We ran r²SCAN on Na2 Sn5 Zn1 (C2) and found that its unit cell volume (Z = 2) is 454.4 Å³.

We ran GGA-PBEsol on Ga1 Pd2 Sn1 Sr1 (P4/nmm) and found that its unit cell volume is 212.2 Å³ and its number of formula units Z is 2.

When Al1 Cu1 (Pm-3m) is calculated with GGA-PBEsol, the unit cell volume (Z = 1) is 25.87 Å³ and the volume per atom is 12.93 Å³.

When bcc elemental iron (Im-3m) is calculated with r²SCAN, the unit cell volume is 23.54 Å³, the number of atoms in the cell is 2 and the volume per atom is 11.77 Å³.

We ran LC-ωPBE on As3 Bi1 Ga4 (P-43m) and found that its unit cell volume is 187.0 Å³ and its number of formula units Z is 1.

When Mg1 O3 Zn2 (P6_3mc) is calculated with LDA, the unit cell volume is 139.2 Å³ and the number of formula units Z is 2.

We ran GGA-PBE on Al2 Ga1 N4 Sb1 (P3m1) and found that its unit cell volume (Z = 1) is 102.1 Å³ and its volume per atom is 12.76 Å³.

We ran MS2 on NaSb (P21/c) and found that its unit cell volume is 469.9 Å³ and its number of formula units Z is 8.

When Ge5STe4 (R3m) is calculated with PET-OMat-S (machine-learned potential), the unit cell volume (hexagonal axes, 30 atoms) is 1177 Å³.

When Si2CGe (Cm) is calculated with GGA-PBEsol, the unit cell volume (24 atoms) is 358.2 Å³ and the volume per atom is 14.92 Å³.

We ran r²SCAN on N1 Pb1 Zr2 (P6_3/mmc) and found that its unit cell volume is 143.2 Å³ and its number of formula units Z is 2.

We ran r2SCAN+rVV10 on Ga1 Ge3 Ni4 Y2 (P4mm) and found that its unit cell volume is 157.9 Å³ and its number of atoms in the cell is 10.

When C3 Ge13 (Cm) is calculated with GFN1-xTB (tight binding) (remark: doubtful: it relaxed to a cell whose proportions differ from the given one's by over 8%), the unit cell volume (Z = 2) is 640.0 Å³.

We ran HSE on As4 Ba1 In4 Sr3 (I4mm) and found that its unit cell volume is 769.9 Å³ and its number of atoms in the cell is 24.

When Ge1 Si2 Sn1 (P-1) is calculated with r²SCAN, the unit cell volume is 1950 Å³, the number of formula units Z is 20 and the volume per atom is 24.38 Å³.

We ran PET-MAD-S 1.6 (machine-learned potential) on Au3 Ca1 Y2 (P4/mmm) and found that its unit cell volume is 141.1 Å³ and its number of atoms in the cell is 6.